Ra2CaBr6 (space group P-62m) / r2SCAN+rVV10 / minimum optical vibrational frequency 53 cm-1 / highest phonon frequency 189 cm-1
K3TlF4 (space group R3m) / r2SCAN / minimum optical vibrational frequency 32 cm-1 / width of the range with a negative dielectric constant within the 30–330 cm⁻¹ window 152 cm-1
CsNa2P (space group Fm-3m) / r2SCAN+rVV10 / minimum optical vibrational frequency 96 cm-1 / highest optical phonon frequency for q → 0 including the nonanalytic term 213 cm-1 / vibrational frequency of sodium moving in phase with its own copies 135 cm-1
potassium calcium bromide (KCaBr3) (space group Cmcm) / r2SCAN+rVV10 / minimum optical vibrational frequency 43 cm-1 / highest optical phonon frequency for q → 0 including the nonanalytic term 254 cm-1 / total bandwidth of hyperbolic dispersion 117 cm-1 / ω_min of the polar optical modes 43 cm-1
Rb2Ni3Se4 (space group Fmmm) / r2SCAN+rVV10 / minimum optical vibrational frequency 66 cm-1 / highest optical phonon frequency for q → 0 including the nonanalytic term 306 cm-1
lithium nitrate (LiNO3) (space group R-3c) / r2SCAN+rVV10 / minimum optical vibrational frequency 147 cm-1 / highest optical phonon frequency for q → 0 including the nonanalytic term 1503 cm-1 / total bandwidth of hyperbolic dispersion 245 cm-1 / ω_min of the polar optical modes 173 cm-1
ordered LiI0.5Br0.5 (space group P3m1) / r2SCAN+D4 / minimum optical vibrational frequency 21 cm-1 / highest optical phonon frequency for q → 0 including the nonanalytic term 368 cm-1 / total bandwidth of hyperbolic dispersion 91 cm-1 / ω_min of the polar optical modes 21 cm-1
CsPbPS4 (space group Pnma) / r2SCAN+rVV10 / minimum optical vibrational frequency -38 cm-1 / highest optical phonon frequency for q → 0 including the nonanalytic term 586 cm-1
scandium nickel borocarbide (ScNi2B2C) (space group I4/mmm) / r2SCAN / minimum optical vibrational frequency 149 cm-1 / highest Γ-point phonon frequency without LO–TO splitting 1339 cm-1 / r.m.s. frequency √⟨ω²⟩ of the vibrational modes 498 cm-1
Ra2SrBr6 (space group P-6) / r2SCAN+rVV10 / minimum optical vibrational frequency -31 cm-1 / highest phonon frequency 166 cm-1
Bi(BF4)F2 (space group P2_1) / r2SCAN+rVV10 / minimum optical vibrational frequency 34 cm-1 / highest optical phonon frequency for q → 0 including the nonanalytic term 1215 cm-1 / total bandwidth of hyperbolic dispersion 532 cm-1 / ω_min of the polar optical modes 73 cm-1
tin dioxide (SnO2) (space group Pnma) / r2SCAN+rVV10 / minimum optical vibrational frequency 51 cm-1 / highest optical phonon frequency for q → 0 including the nonanalytic term 771 cm-1 / total bandwidth of hyperbolic dispersion 375 cm-1
RbTh2PdAs3 (space group P-6m2) / r2SCAN+rVV10 / minimum optical vibrational frequency -33 cm-1 / highest optical phonon frequency for q → 0 including the nonanalytic term 210 cm-1
TlScO2 (space group R-3m) / r2SCAN+rVV10 / minimum optical vibrational frequency 36 cm-1 / highest optical phonon frequency for q → 0 including the nonanalytic term 585 cm-1
AlSeBr (space group Pmn2_1) / r2SCAN+D4 / minimum optical vibrational frequency 46 cm-1 / highest optical phonon frequency for q → 0 including the nonanalytic term 470 cm-1 / total bandwidth of hyperbolic dispersion 106 cm-1 / ω_min of the polar optical modes 60 cm-1
PbI2 (space group I41/amd) / r2SCAN+rVV10 / minimum optical vibrational frequency 28 cm-1 / highest phonon frequency 126 cm-1
KTl4F5 (space group I4/m) / r2SCAN / minimum optical vibrational frequency 11 cm-1 / ω_min of the polar optical modes 28 cm-1 / width of the range with a negative dielectric constant within the 30–330 cm⁻¹ window 97 cm-1
Al(SCN)S (space group P-1) / r2SCAN+rVV10 / minimum optical vibrational frequency 30 cm-1 / highest optical phonon frequency for q → 0 including the nonanalytic term 2235 cm-1 / total bandwidth of hyperbolic dispersion 293 cm-1 / ω_min of the polar optical modes 30 cm-1
cubic perovskite cesium calcium bromide (space group Pm-3m) / r2SCAN+rVV10 / minimum optical vibrational frequency 40 cm-1 / highest phonon frequency 258 cm-1
Rb2ZrSe3 (space group Cmcm) / r2SCAN+rVV10 / minimum optical vibrational frequency 12 cm-1 / highest optical phonon frequency for q → 0 including the nonanalytic term 315 cm-1 / total bandwidth of hyperbolic dispersion 148 cm-1
BeThN2 (space group Cmc2_1) / r2SCAN+rVV10 / minimum optical vibrational frequency 75 cm-1 / highest optical phonon frequency for q → 0 including the nonanalytic term 976 cm-1 / total bandwidth of hyperbolic dispersion 436 cm-1
lithium thiocyanate (LiSCN) (space group C2/m) / r2SCAN+rVV10 / minimum optical vibrational frequency 76 cm-1 / highest optical phonon frequency for q → 0 including the nonanalytic term 2155 cm-1 / total bandwidth of hyperbolic dispersion 327 cm-1 / ω_min of the polar optical modes 117 cm-1
NaTl2TaTe4 (space group I-42m) / r2SCAN+rVV10 / minimum optical vibrational frequency 28 cm-1 / highest optical phonon frequency for q → 0 including the nonanalytic term 224 cm-1
Ba2ZrN2Cl2 (space group I4/mmm) / r2SCAN+rVV10 / minimum optical vibrational frequency -160 cm-1 / highest optical phonon frequency for q → 0 including the nonanalytic term 547 cm-1
LuNiAs (space group F-43m) / r2SCAN+rVV10 / minimum optical vibrational frequency 183 cm-1 / highest optical phonon frequency for q → 0 including the nonanalytic term 214 cm-1
RbAgHgS2 (space group Cmme) / r2SCAN+rVV10 / minimum optical vibrational frequency -11 cm-1 / highest optical phonon frequency for q → 0 including the nonanalytic term 337 cm-1
tin(II) oxalate (SnC2O4) (space group C2/c) / r2SCAN+rVV10 / minimum optical vibrational frequency 65 cm-1 / highest optical phonon frequency for q → 0 including the nonanalytic term 1720 cm-1 / total bandwidth of hyperbolic dispersion 407 cm-1 / ω_min of the polar optical modes 88 cm-1
TlPSe2S (space group P4_2/mnm) / r2SCAN+rVV10 / minimum optical vibrational frequency -30 cm-1 / highest optical phonon frequency for q → 0 including the nonanalytic term 520 cm-1
ScAlSe3 (space group Pm) / r2SCAN+rVV10 / minimum optical vibrational frequency 43 cm-1 / highest optical phonon frequency for q → 0 including the nonanalytic term 433 cm-1 / total bandwidth of hyperbolic dispersion 156 cm-1 / ω_min of the polar optical modes 184 cm-1
NbMoO5Cl (space group Pm) / r2SCAN+rVV10 / minimum optical vibrational frequency 81 cm-1 / highest optical phonon frequency for q → 0 including the nonanalytic term 1052 cm-1 / total bandwidth of hyperbolic dispersion 667 cm-1 / ω_min of the polar optical modes 192 cm-1
LiSb5S8 (space group P-1) / r2SCAN+rVV10 / minimum optical vibrational frequency 32 cm-1 / highest optical phonon frequency for q → 0 including the nonanalytic term 412 cm-1
Ta2CuH3 (space group P4/nmm) / r2SCAN / minimum optical vibrational frequency 63 cm-1 / highest Γ-point phonon frequency without LO–TO splitting 1416 cm-1 / vibrational frequency of hydrogen moving in phase with its own copies 1270 cm-1